Calculated properties

Calculations on As in Cmce with r²SCAN + spin-orbit coupling (remark: The undoped crystal's own electrons and holes change the coefficient by 10 μV/K or more up to 10¹⁹ per cm³ at 300 K, up to 10¹⁹ at 600 K and up to 10²⁰ at 900 K, and the second set's often at heavier doping and lower temperature too. Those values, of which some even have their sign reversed, hang on the gap, and on giving electrons and holes the same relaxation time. r2SCAN usually makes a gap too narrow. HSE06 gives these bands a gap of 0.28 eV) yield a undoped conductivity over relaxation time (300 K) of 0.47 ×10¹⁸ per Ω m s, a undoped conductivity over relaxation time (600 K) of 1.7 ×10¹⁸ per Ω m s and a undoped conductivity over relaxation time (900 K) of 3.6 ×10¹⁸ per Ω m s.

With HSE06 + spin-orbit coupling, we obtain for Ge<sub>5</sub>Se<sub>4</sub>S in No. 12 a undoped conductivity over relaxation time (third, 300 K) of 0.093 ×10¹⁸ per Ω m s, a undoped conductivity over relaxation time (third, 600 K) of 1.1 ×10¹⁸ per Ω m s and a undoped conductivity over relaxation time (third, 900 K) of 3.3 ×10¹⁸ per Ω m s.

With HSE06 + spin-orbit coupling, we obtain for CdIn4P4S in R3m a undoped conductivity over relaxation time (a, 900 K) of 0.0016 ×10¹⁸ per Ω m s and a undoped conductivity over relaxation time (c, 900 K) of 0.0013 ×10¹⁸ per Ω m s.

With r²SCAN + spin-orbit coupling, we obtain for BaAsS<sub>2</sub> in No. 14 a undoped conductivity over relaxation time (best conducting, 900 K) of 0.0018 ×10¹⁸ per Ω m s, a undoped conductivity over relaxation time (second, 900 K) of 0.00086 ×10¹⁸ per Ω m s and a undoped conductivity over relaxation time (third, 900 K) of 0.00032 ×10¹⁸ per Ω m s.

Calculations on CuNbN2 in R-3m with HSE06 + spin-orbit coupling yield a undoped conductivity over relaxation time (a, 600 K) of 0.00013 ×10¹⁸ per Ω m s, a undoped conductivity over relaxation time (a, 900 K) of 0.010 ×10¹⁸ per Ω m s, a undoped conductivity over relaxation time (c, 600 K) of 7.7e-05 ×10¹⁸ per Ω m s and a undoped conductivity over relaxation time (c, 900 K) of 0.0069 ×10¹⁸ per Ω m s.

With HSE06 + spin-orbit coupling, we obtain for Ag<sub>3</sub>PSe<sub>4</sub> in No. 31 a undoped conductivity over relaxation time (a, 900 K) of 0.0018 ×10¹⁸ per Ω m s, a undoped conductivity over relaxation time (b, 900 K) of 0.0013 ×10¹⁸ per Ω m s and a undoped conductivity over relaxation time (c, 900 K) of 0.0012 ×10¹⁸ per Ω m s.

With r²SCAN + spin-orbit coupling, we obtain for SeS2 in C2 a undoped conductivity over relaxation time (best conducting, 900 K) of 0.00056 ×10¹⁸ per Ω m s, a undoped conductivity over relaxation time (second, 900 K) of 0.00037 ×10¹⁸ per Ω m s and a undoped conductivity over relaxation time (third, 900 K) of 0.00019 ×10¹⁸ per Ω m s.

With r²SCAN + spin-orbit coupling, we obtain for MgHgS2 in P-4m2 a undoped conductivity over relaxation time (900 K) of 0.00065 ×10¹⁸ per Ω m s.

Calculations on MgSb<sub>4</sub>Se<sub>7</sub> in No. 12 with HSE06 + spin-orbit coupling yield a undoped conductivity over relaxation time (third, 300 K) of 4.2e-06 ×10¹⁸ per Ω m s, a undoped conductivity over relaxation time (third, 600 K) of 0.0038 ×10¹⁸ per Ω m s and a undoped conductivity over relaxation time (third, 900 K) of 0.046 ×10¹⁸ per Ω m s.

With HSE06 + spin-orbit coupling, we obtain for Ba2 Ga1 P1 Sn1 in P2_1/m a undoped conductivity over relaxation time (third, 300 K) of 0.0065 ×10¹⁸ per Ω m s, a undoped conductivity over relaxation time (third, 600 K) of 0.19 ×10¹⁸ per Ω m s and a undoped conductivity over relaxation time (third, 900 K) of 0.69 ×10¹⁸ per Ω m s.

Calculations on PrRhGe<sub>3</sub> in No. 107 with HSE yield a undoped conductivity over relaxation time (300 K) of 390 ×10¹⁸ per Ω m s, a undoped conductivity over relaxation time (600 K) of 390 ×10¹⁸ per Ω m s and a undoped conductivity over relaxation time (900 K) of 390 ×10¹⁸ per Ω m s.

With HSE06 + spin-orbit coupling, we obtain for Ga2GeTe in I-42d a undoped conductivity over relaxation time (a, 600 K) of 0.00016 ×10¹⁸ per Ω m s, a undoped conductivity over relaxation time (a, 900 K) of 0.011 ×10¹⁸ per Ω m s, a undoped conductivity over relaxation time (c, 600 K) of 0.00015 ×10¹⁸ per Ω m s and a undoped conductivity over relaxation time (c, 900 K) of 0.0099 ×10¹⁸ per Ω m s.

With HSE06 + spin-orbit coupling, we obtain for Cd5TeS4 in I-4m2 a undoped conductivity over relaxation time (900 K) of 0.0032 ×10¹⁸ per Ω m s.

Calculations on WSeS in No. 187 with HSE06 + spin-orbit coupling yield a undoped conductivity over relaxation time (a, 600 K) of 0.00087 ×10¹⁸ per Ω m s and a undoped conductivity over relaxation time (a, 900 K) of 0.033 ×10¹⁸ per Ω m s.

Calculations on Sc2Te3 in P21/m with HSE06 + spin-orbit coupling yield a undoped conductivity over relaxation time (best conducting, 300 K) of 4.6e-05 ×10¹⁸ per Ω m s, a undoped conductivity over relaxation time (best conducting, 600 K) of 0.035 ×10¹⁸ per Ω m s, a undoped conductivity over relaxation time (best conducting, 900 K) of 0.41 ×10¹⁸ per Ω m s, a undoped conductivity over relaxation time (second, 300 K) of 4.5e-05 ×10¹⁸ per Ω m s, a undoped conductivity over relaxation time (second, 600 K) of 0.035 ×10¹⁸ per Ω m s and a undoped conductivity over relaxation time (second, 900 K) of 0.40 ×10¹⁸ per Ω m s.

With HSE06 + spin-orbit coupling, we obtain for beta-BaZn<sub>2</sub>As<sub>2</sub> in No. 139 a undoped conductivity over relaxation time (300 K) of 0.0058 ×10¹⁸ per Ω m s, a undoped conductivity over relaxation time (600 K) of 0.21 ×10¹⁸ per Ω m s and a undoped conductivity over relaxation time (900 K) of 0.89 ×10¹⁸ per Ω m s.

Calculations on CuAs<sub>3</sub>O<sub>8</sub> in No. 12 with r²SCAN + spin-orbit coupling (remark: The undoped crystal's own electrons and holes change the coefficient by 10 μV/K or more up to 10²⁰ per cm³ at 300 K, up to 10²¹ at 600 K and up to 10²¹ at 900 K, and the second set's often at heavier doping and lower temperature too. Those values, of which some even have their sign reversed, hang on the gap, and on giving electrons and holes the same relaxation time. r2SCAN usually makes a gap too narrow. HSE06 gives these bands a gap of 0.96 eV; The holes are so heavy that they may hop rather than move in bands, which the calculation assumes) yield a undoped conductivity over relaxation time (third, 300 K) of 0.57 ×10¹⁸ per Ω m s, a undoped conductivity over relaxation time (third, 600 K) of 3.2 ×10¹⁸ per Ω m s and a undoped conductivity over relaxation time (third, 900 K) of 6.1 ×10¹⁸ per Ω m s.

Calculations on Cd<sub>2</sub>Sn<sub>2</sub>As<sub>3</sub>P in No. 5 with HSE06 + spin-orbit coupling yield a undoped conductivity over relaxation time (third, 300 K) of 4.2e-05 ×10¹⁸ per Ω m s, a undoped conductivity over relaxation time (third, 600 K) of 0.018 ×10¹⁸ per Ω m s and a undoped conductivity over relaxation time (third, 900 K) of 0.17 ×10¹⁸ per Ω m s.

Calculations on Ba<sub>7</sub>Bi<sub>4</sub>O in No. 12 with r²SCAN + spin-orbit coupling (remark: The undoped crystal's own electrons and holes change the coefficient by 10 μV/K or more up to 10¹⁸ per cm³ at 600 K and up to 10¹⁹ at 900 K, and the second set's often at heavier doping and lower temperature too. Those values, of which some even have their sign reversed, hang on the gap, and on giving electrons and holes the same relaxation time. r2SCAN usually makes a gap too narrow. HSE06 gives these bands a gap of 1.09 eV) yield a undoped conductivity over relaxation time (best conducting, 600 K) of 0.0016 ×10¹⁸ per Ω m s, a undoped conductivity over relaxation time (best conducting, 900 K) of 0.048 ×10¹⁸ per Ω m s, a undoped conductivity over relaxation time (second, 600 K) of 0.00074 ×10¹⁸ per Ω m s, a undoped conductivity over relaxation time (second, 900 K) of 0.023 ×10¹⁸ per Ω m s, a undoped conductivity over relaxation time (third, 600 K) of 0.00063 ×10¹⁸ per Ω m s and a undoped conductivity over relaxation time (third, 900 K) of 0.021 ×10¹⁸ per Ω m s.

Calculations on Bi<sub>2</sub>O<sub>3</sub> in No. 186 with r²SCAN + spin-orbit coupling yield a undoped conductivity over relaxation time (a, 900 K) of 0.00012 ×10¹⁸ per Ω m s and a undoped conductivity over relaxation time (c, 900 K) of 0.00012 ×10¹⁸ per Ω m s.

Calculations on W<sub>3</sub>Se<sub>2</sub>S<sub>4</sub> in No. 156 with r²SCAN + spin-orbit coupling (remark: The undoped crystal's own electrons and holes change the coefficient by 10 μV/K or more up to 10¹⁹ per cm³ at 900 K, and the second set's often at heavier doping and lower temperature too. Those values hang on the gap, and on giving electrons and holes the same relaxation time. r2SCAN usually makes a gap too narrow. HSE06 gives these bands a gap of 1.06 eV) yield a undoped conductivity over relaxation time (600 K) of 0.0029 ×10¹⁸ per Ω m s and a undoped conductivity over relaxation time (900 K) of 0.063 ×10¹⁸ per Ω m s.

Calculations on RbYTe<sub>2</sub> in No. 194 with r²SCAN + spin-orbit coupling yield a undoped conductivity over relaxation time (900 K) of 0.0017 ×10¹⁸ per Ω m s.

With r²SCAN + spin-orbit coupling, we obtain for AsTeSe<sub>3</sub> in No. 11 (remark: The undoped crystal's own electrons and holes change the coefficient by 10 μV/K or more up to 10²¹ per cm³ at 300 K, up to 10²¹ at 600 K and up to 10²¹ at 900 K, and the second set's often at heavier doping and lower temperature too. Those values, of which some even have their sign reversed, hang on the overlap, and on giving electrons and holes the same relaxation time. r2SCAN can close a real gap. HSE06 gives these bands no gap) a undoped conductivity over relaxation time (best conducting, 300 K) of 160 ×10¹⁸ per Ω m s, a undoped conductivity over relaxation time (best conducting, 600 K) of 160 ×10¹⁸ per Ω m s, a undoped conductivity over relaxation time (best conducting, 900 K) of 160 ×10¹⁸ per Ω m s, a undoped conductivity over relaxation time (second, 300 K) of 97 ×10¹⁸ per Ω m s, a undoped conductivity over relaxation time (second, 600 K) of 95 ×10¹⁸ per Ω m s and a undoped conductivity over relaxation time (second, 900 K) of 92 ×10¹⁸ per Ω m s.

With r²SCAN + spin-orbit coupling, we obtain for Ag<sub>2</sub>GeTeS<sub>2</sub> in No. 44 (remark: The undoped crystal's own electrons and holes change the coefficient by 10 μV/K or more up to 10¹⁸ per cm³ at 600 K and up to 10¹⁹ at 900 K, and the second set's often at heavier doping and lower temperature too. Those values, of which some even have their sign reversed, hang on the gap, and on giving electrons and holes the same relaxation time. r2SCAN usually makes a gap too narrow. HSE06 gives these bands a gap of 0.97 eV) a undoped conductivity over relaxation time (c, 300 K) of 0.00033 ×10¹⁸ per Ω m s, a undoped conductivity over relaxation time (c, 600 K) of 0.050 ×10¹⁸ per Ω m s and a undoped conductivity over relaxation time (c, 900 K) of 0.34 ×10¹⁸ per Ω m s.